When In-site Mn (MnIn) in Ni3Sn-type InTi3 (1/6 substitution) is calculated with GGA-PBEsol, the spin polarisation near the Fermi level is 5.20 %, the net spin moment of the cell is 3.191 μB and the largest spin moment on one atom is 2.868 μB.
When In2Cu2Co (P3m1) (under 4 GPa) is calculated with GGA-PBEsol (remark: doubtful), the spin polarisation near the Fermi level is -13.35 % and the largest spin moment on one atom is 0.274 μB.
We ran OFR2 on Ir-site Pt (PtIr) in Ir3Fe (Pm-3m) (16.7% Pt-doped) and found that its spin polarisation near the Fermi level is 21.59 % and its net spin moment of the cell is 6.965 μB.